Computed values

YClI2 (C2/m) by r2SCAN+D3(BJ) => cell volume V 648.2 Å³, number of atoms in the cell 16
indium(III) phosphide by DFT (r2SCAN) => cell volume V (8 atoms) 205.9 Å³
LaAu2Si2 (I4/mmm) by DFT-PBEsol => cell volume V 190.4 Å³, number of formula units Z 2
full-Heusler Ga2IrLi by PET-OMAD-S (machine-learned potential) => cell volume V 217.3 Å³, number of atoms in the cell 16
CrB-type scandium monosilicide (Cmcm) by hybrid DFT (HSE06) => cell volume V (Z = 4) 143.8 Å³
Ta-Mo-Co-Al compound TaMoCo8Al2 (P3m1) by DFT-PBEsol => cell volume V 140.0 Å³, number of formula units Z 1
Rh-Cu compound RhCu7 (P-6m2) by PET-OMat-S (machine-learned potential) => cell volume V (Z = 1) 107.2 Å³, volume per atom 13.40 Å³
thallium barium fluoride (TlBa2F5) (R3m) by r2SCAN+rVV10 => cell volume V (hexagonal axes) 1520 Å³, number of atoms in the cell 72
La7PCl12 (R-3) by r2SCAN+rVV10 => cell volume V (hexagonal axes, Z = 3) 1879 Å³
cadmium zinc sulfide (CdZn5S6) (Cm) by Stillinger-Weber (force field) => cell volume V (24 atoms) 494.3 Å³, volume per atom 20.60 Å³
Ag3BrI2 (Imm2) by DFT-PBEsol => cell volume V 383.4 Å³, number of formula units Z 2
CrBe8Ge3Si4P16 (I-4) by DFT (r2SCAN) => cell volume V 1092 Å³, number of formula units Z 2
manganese zirconium oxide (MnZrO3) (R3c) by r2SCAN+U => cell volume V (hexagonal axes) 366.6 Å³, number of formula units Z 6, volume per atom 12.22 Å³
Mg-Pd-In compound Mg4Pd3In (P4/mmm) by DFT-PBEsol => cell volume V (8 atoms) 135.1 Å³
sodium aluminum gallium fluoride (Na4AlGaF10) (C2/m) by DFT (r2SCAN) => cell volume V 397.5 Å³, number of formula units Z 2, volume per atom 12.42 Å³
calcium niobium selenide (CaNb2Se6) (C2/m) by DFT (LDA) => cell volume V 472.6 Å³, number of formula units Z 2